Simulation summary

According to r2SCAN meta-GGA, Zr3NbC4 (Cmmm) has a unit cell volume (Z = 2) of 201.0 Å³ and a volume per atom of 12.56 Å³.

At the DFT (PBEsol) level, Mg2PbZnS4 (Pm) shows a unit cell volume of 185.8 Å³ and a number of atoms in the cell of 8.

According to PBE0, Rb2PdS2 (Immm) has a unit cell volume (10 atoms) of 265.9 Å³.

At the HSE06+D3(BJ) level, SbSe2S3F (P1, triclinic) shows a unit-cell volume of 166.5 Å³ and a number of formula units Z of 1.